Simulation summary

In₂MgTe₄ (I-4) was studied in r2SCANh, where its magnetization M equals 0.0 μB/atom.
Within DFT (PBE), Fe2P-type BaI₂ is found to have a magnetization M of 0.0 μB/atom.
Within r2SCAN meta-GGA, Li2CoS2 (P-4m2) is found to have a magnetization M of 0.0 μB/atom.
Within r2SCAN+D4, AsClF₆ (P1) is found to have a magnetization M of 0.0 μB/atom.
ClEu₂H₃ (P-3m1) was studied in r2SCAN meta-GGA (remark: the magnetic order is undecided), where its magnetization M equals 2.3 μB/atom.
Ba₂LaO₆Os (R-3) was studied in PBE0, where its magnetization M equals 0.0 μB/atom.
AgCoCu₃ (I4mm) (+0.8% biaxial strain in the (001) plane) was studied in DFT (PBEsol), where its magnetization M equals 0.3 μB/atom.
Within r2SCAN meta-GGA, Hg3BO3 (R-3c) is found to have a magnetization M of 0.0 μB/atom.
LaB2N2 (Cmmm) was studied in r2SCAN meta-GGA, where its magnetization M equals 0.0 μB/atom.
Within r2SCAN meta-GGA, Mg6CoGe2H7 (P-3m1) is found to have a magnetization M of 0.0 μB/atom.
Within DFT (PBEsol), Pt₂Sb₂SrY (P-3m1) is found to have a magnetization M of 0.0 μB/atom.
Within r2SCAN meta-GGA, CoNiSe₂ (P-4m2) is found to have a magnetization M of 0.3 μB/atom.